Task: estimate the DFT-r2SCAN result for LaCu6 in P21/c.
Answer: mean Bader charge (La) 1.46 e and mean Bader charge (Cu) -0.24 e

Q: What does DFT-r2SCAN give for Nb2IrPd2 intermetallic in Immm?
A: The mean Bader charge (Nb) is 1.25 e, the mean Bader charge (Ir) is -1.31 e and the mean Bader charge (Pd) is -0.60 e.

Q: What does DFT-r2SCAN give for La3Mg2Rh3 intermetallic in P6_3/mcm?
A: The mean Bader charge (La) is 1.09 e, the mean Bader charge (Mg) is 1.45 e and the mean Bader charge (Rh) is -2.04 e.

Task: estimate the r2SCAN+rVV10 result for the rubidium mercury tin iodide Rb2Hg2SnI4 in I4/mmm.
Answer: mean Bader charge (Rb) 0.84 e, mean Bader charge (Hg) 0.00 e, mean Bader charge (Sn) 0.87 e and mean Bader charge (I) -0.64 e

Q: What does DFT-r2SCAN give for the barium mercury fluoride Ba2HgF8 in Immm?
A: The mean Bader charge (Ba) is 1.74 e, the mean Bader charge (Hg) is 1.79 e and the mean Bader charge (F) is -0.66 e.

Task: estimate the DFT-r2SCAN result for SrBi(BO3)2 in C2/c.
Answer: mean Bader charge (Sr) 1.68 e, mean Bader charge (Bi) 2.28 e, mean Bader charge (B) 2.41 e and mean Bader charge (O) -1.46 e

Task: estimate the r2SCAN+rVV10 result for BaSiAs2 in I-42d.
Answer: mean Bader charge (Ba) 1.36 e, mean Bader charge (Si) 1.16 e and mean Bader charge (As) -1.26 e

Task: estimate the DFT-r2SCAN result for Sc13Al2 in P-1.
Answer: mean Bader charge (Sc) 0.49 e and mean Bader charge (Al) -2.67 e

Task: estimate the DFT-r2SCAN result for the hafnium tungsten arsenide Hf9W4As in P6_3/mmc.
Answer: mean Bader charge (Hf) 0.91 e, mean Bader charge (W) -1.55 e and mean Bader charge (As) -2.01 e

Q: What does DFT-r2SCAN give for the yttrium palladium antimonide YPd3Sb2 in C2/m?
A: The mean Bader charge (Y) is 1.77 e, the mean Bader charge (Pd) is -0.53 e and the mean Bader charge (Sb) is -0.09 e.

Q: What does DFT-r2SCAN give for Mg5Pd6Ga intermetallic in Immm?
A: The mean Bader charge (Mg) is 1.59 e, the mean Bader charge (Pd) is -1.39 e and the mean Bader charge (Ga) is 0.39 e.

Task: estimate the DFT-r2SCAN result for the samarium chromium boride SmCr2B6 in Immm.
Answer: mean Bader charge (Sm) 1.56 e, mean Bader charge (Cr) 0.96 e and mean Bader charge (B) -0.58 e

Q: What does r2SCAN+rVV10 give for Ba6Sb2PCl3 in C2/m?
A: The mean Bader charge (Ba) is 1.37 e, the mean Bader charge (Sb) is -1.83 e, the mean Bader charge (P) is -1.90 e and the mean Bader charge (Cl) is -0.89 e.

Q: What does r2SCAN+rVV10 give for Sc6Sb5Te in C2/m?
A: The mean Bader charge (Sc) is 1.58 e, the mean Bader charge (Sb) is -1.63 e and the mean Bader charge (Te) is -1.35 e.

Task: estimate the DFT-r2SCAN result for the nickel platinum germanide Ni4Pt2Ge in P1.
Answer: mean Bader charge (Ni) 0.16 e, mean Bader charge (Pt) -0.51 e and mean Bader charge (Ge) 0.37 e

Q: What does r2SCAN+rVV10 give for C10H11F4N3O6 in C2?
A: The mean Bader charge (C) is 1.00 e, the mean Bader charge (H) is 0.37 e, the mean Bader charge (O) is -1.25 e, the mean Bader charge (N) is -1.30 e and the mean Bader charge (F) is -0.67 e.

Q: What does r2SCAN+rVV10 give for Au2TeSe in Cm?
A: The mean Bader charge (Au) is -0.07 e, the mean Bader charge (Te) is 0.32 e and the mean Bader charge (Se) is -0.18 e.

Q: What does DFT-r2SCAN give for CaAgW2O8 in P-1?
A: The mean Bader charge (Ag) is 1.09 e, the mean Bader charge (Ca) is 1.67 e, the mean Bader charge (W) is 3.08 e and the mean Bader charge (O) is -1.12 e.

Task: estimate the r2SCAN+rVV10 result for Sr4SeBr6 in P4_2/nmc.
Answer: mean Bader charge (Sr) 1.59 e, mean Bader charge (Se) -1.47 e and mean Bader charge (Br) -0.81 e

Task: estimate the r2SCAN+U result for CrTi(PO4)2 in P1.
Answer: mean Bader charge (Cr) 1.73 e, mean Bader charge (Ti) 2.38 e, mean Bader charge (P) 3.91 e and mean Bader charge (O) -1.49 e

Task: estimate the DFT-r2SCAN result for Ni3Zn4 intermetallic in R-3m.
Answer: mean Bader charge (Ni) -0.30 e and mean Bader charge (Zn) 0.23 e

Q: What does r2SCAN+rVV10 give for the potassium technetium bromide KTcBr3 in C2/m?
A: The mean Bader charge (K) is 0.85 e, the mean Bader charge (Tc) is 0.84 e and the mean Bader charge (Br) is -0.56 e.

Task: estimate the DFT-r2SCAN result for SrPt2AlSn intermetallic in P4/nmm.
Answer: mean Bader charge (Sr) 1.42 e, mean Bader charge (Pt) -1.84 e, mean Bader charge (Al) 1.78 e and mean Bader charge (Sn) 0.48 e

Task: estimate the r2SCAN+rVV10 result for the barium strontium indium nitride BaSr2InN in P4/mmm.
Answer: mean Bader charge (Ba) 1.13 e, mean Bader charge (Sr) 1.31 e, mean Bader charge (In) -1.77 e and mean Bader charge (N) -1.98 e